* hexagonal MoS₂ (P6₃/mmc, no. 194): r2SCAN+rVV10 with HSE06 band edges (remark: The perfect crystal gains by a distortion that a defect or a carrier set off in another calculation, so it is probably unstable at 0 K, and these numbers are for the undistorted form) n-type doping limit below the CBM -0.94 eV